DFT results

| Crystal | Symmetry | Functional | Formation energy [eV atom⁻¹] |
|---|---|---|---|
| MgZn2O3 (magnesium zinc oxide) | I-4m2 | PBE+D4 | -1.85 |
| DyPt2B (dysprosium platinum boride) | P6222 | GGA-PBE | -1.01 |
| NaBeAs | P4/nmm | r2SCAN+rVV10 | -0.51 |
| Th2SbTe | Fm-3m | r2SCAN+rVV10 | -1.14 |
| GdRe2SiC | Cmcm | r²SCAN | -0.52 |
| KF2 (potassium fluoride) | I4/mmm | r2SCAN+rVV10 | -2.06 |
| K3I3F10 | Cmmm | GGA-PBE | -1.90 |
| K3TiCl6 (potassium titanium chloride) | P21/c | r2SCAN+U+rVV10 | -2.16 |